DFT results

P41212 TeO2(101) on Pm-3m BaSnO3(100) was studied in r2SCAN+rVV10, where its work per unit area to separate the interface into two free surfaces equals 1.26 J/m^2, its shortest nearest-neighbour distance across the interface equals 2.05 Å and its interface dipole potential equals 0.202 eV.

Within r2SCAN+U, FrBa₂Ni₂F₉ (No. 160) is found to have an average volume of francium atoms by Bader partitioning of 29.8 Å³, an average volume of barium atoms by Bader partitioning of 23.3 Å³, an average volume of nickel atoms by Bader partitioning of 8.8 Å³ and an average volume of fluorine atoms by Bader partitioning of 13.3 Å³.